First-principles data

* VGeSi [P3₂12, No. 153]: DFT (r2SCAN) (remark: the magnetic order is undecided) magnetic moment 0.10 Bohr magnetons per atom
* Co₆Zr₅Mg [Immm, No. 71]: DFT (r2SCAN) magnetic moment 0.37 Bohr magnetons per atom
* Cu₂Na₃O₄ [P2₁/c, No. 14]: DFT (r2SCAN) magnetic moment 0.00 Bohr magnetons per atom
* AlFe₅Mn₂ [I4/mmm, No. 139]: LDA (VWN) magnetic moment 1.14 Bohr magnetons per atom
* Ni₁₄CoMn [Amm2, No. 38]: DFT (PBEsol) magnetic moment 0.82 Bohr magnetons per atom
* Ga₂Fe₂S₅ [P-3m1, No. 164], ε_[11-20] = +1.2%, uniaxial: DFT (r2SCAN) (remark: not the ground state) magnetic moment 0.89 Bohr magnetons per atom
* CrRaTeO₆ [C2, No. 5]: DFT (r2SCAN) magnetic moment 0.00 Bohr magnetons per atom
* CuGd₃O₆ [P-1, No. 2]: hybrid DFT (HSE06) magnetic moment 0.00 Bohr magnetons per atom
* Ce3Ta2N6 [I4/mmm]: DFT (r2SCAN) (remark: the magnetic order is undecided) magnetic moment 0.28 Bohr magnetons per atom
* V₂CrCs₂O₈ [Pba2, No. 32]: DFT (r2SCAN) magnetic moment 0.15 Bohr magnetons per atom
* In₂CaP₂ [P6₃/mmc, No. 194]: DFT (r2SCAN) magnetic moment 0.00 Bohr magnetons per atom
* RuOsCaO₆ [P312, No. 149], with the lattice vectors of SrOsRuO₆: hybrid DFT (HSE06) (remark: doubtful) magnetic moment 0.00 Bohr magnetons per atom
* Sn₂Ni₂Np [I4/mmm, No. 139]: HLE17 magnetic moment 0.00 Bohr magnetons per atom
* Ti₂In₃FeO₁₀ [P2₁, No. 4]: r²SCAN+U magnetic moment 0.00 Bohr magnetons per atom
* TiNbO4 [I-4m2], -2% uniaxial strain along [001]: DFT (r2SCAN) magnetic moment 0.11 Bohr magnetons per atom
* Nb₉Rb₄O₁₆ [Fmm2, No. 42]: DFT (r2SCAN) magnetic moment 0.00 Bohr magnetons per atom
* Ni₂CaO₄ [Cmcm, No. 63]: DFT (r2SCAN) (remark: the magnetic order is undecided) magnetic moment 0.29 Bohr magnetons per atom
* NbCrF₆ [I4/mmm, No. 139]: r²SCAN+U magnetic moment 0.00 Bohr magnetons per atom
* Ga₆CuCo₅ [P2/m, No. 10]: DFT (r2SCAN) magnetic moment 0.00 Bohr magnetons per atom
* Ni₇Pt [P-6m2, No. 187]: DFT (r2SCAN) magnetic moment 0.70 Bohr magnetons per atom
* GaVO4 [P2/c]: hybrid DFT (HSE06) magnetic moment 0.00 Bohr magnetons per atom
* isoferroplatinum (Pt₃Fe): PBEsol+SOC (remark: not the ground state) magnetic moment 1.06 Bohr magnetons per atom [experiment: Pt3Fe (disordered fcc, Fm-3m): saturation moment per atom = 1 μB (disordered by cold working, low temperature)]
* UPa₂K₂Se₆ [C2/m, No. 12]: r²SCAN+rVV10 magnetic moment 0.55 Bohr magnetons per atom
* PdKH₂Cl₈ [P-1, No. 2]: r²SCAN+rVV10 magnetic moment 0.08 Bohr magnetons per atom
* Fe8Ni [I4/mmm]: DFT (r2SCAN) magnetic moment 2.48 Bohr magnetons per atom
* AlZrSc₄ [Cmmm, No. 65]: DFT (r2SCAN) magnetic moment 0.00 Bohr magnetons per atom
* Zr₅YN₄ [C2/m, No. 12]: DFT (r2SCAN) magnetic moment 0.00 Bohr magnetons per atom
* BiLa₄Sb₂ [I-42d, No. 122]: r²SCAN+rVV10 magnetic moment 0.21 Bohr magnetons per atom
* SnInTe [R-3m, No. 166]: r²SCAN+rVV10 magnetic moment 0.00 Bohr magnetons per atom
* V3Co2PN [Fd-3m]: DFT (r2SCAN) magnetic moment 0.57 Bohr magnetons per atom
* NiTi austenite: AM05 magnetic moment 0.00 Bohr magnetons per atom
* GaCu₃Ti₂ [R-3m, No. 166]: hybrid DFT (HSE06) magnetic moment 0.54 Bohr magnetons per atom